First-principles data

Task: estimate the CCSD(T) embedded in RPA+ result for migration of the Ca interstitial in SnO2 (rutile, charge state +2) (remark: this method missed its lab check).
Answer: barrier height for migration in the [0 0 1] direction 0.26 eV

Q: What does RPA+ on r²SCAN's orbitals give for migration of the N interstitial in Al2O3 (corundum, charge state +3) (remark: r2SCAN's barrier changed by +0.36 eV from the smaller supercell to the larger, so it may not be converged in the cell's size; this method missed its lab check)?
A: The migration energy for three-dimensional diffusion is 3.37 eV.